Calculated properties

HSE06 hybrid DFT gives LiInSnTe4 [I-4] a calculated smallest direct gap of 1.06 eV. r²SCAN+rVV10 gives LiBH4 [F-43m] a crystal density of 0.74 g/cm3, an energy relative to the most stable decomposition products of 63 meV atom⁻¹ and a cohesive energy of 3.19 eV atom⁻¹. Measurements on LiBH4 (Pnma) find a density of 660 kg/m³, or 0.66 g/cm³ (298 K).